DFT results

- B2TeSeS2 [P-1]: r2SCAN+D3(BJ) unit cell volume 294.6 Å³, number of atoms in the cell 12, volume per atom 24.55 Å³
- Cs2CaCd2S4 [C2/m]: PET-OMAD-S (machine-learned potential) unit cell volume 502.2 Å³, number of atoms in the cell 18, volume per atom 27.90 Å³
- Ta4N5 [I4/m]: LDA unit cell volume (18 atoms) 194.6 Å³
- TbCuZn [Pnma]: PBE unit cell volume 228.4 Å³, number of atoms in the cell 12, volume per atom 19.03 Å³
- Rh-Ni-Ag compound Rh2NiAg3 [C2/m, No. 12]: r2SCAN+rVV10 unit cell volume (Z = 2) 177.4 Å³
- Y-Mg-Ag compound YMg10Ag2 [Fmmm, No. 69]: r2SCAN unit cell volume (52 atoms) 1141 Å³
- Y-Pt-Al compound YPtAl [Pnma, No. 62]: r2SCAN unit cell volume 235.3 Å³, number of formula units Z 4
- ZrPdGe (zirconium palladium germanide) [P-6m2, No. 187]: SCAN+rVV10 unit cell volume 50.56 Å³, number of formula units Z 1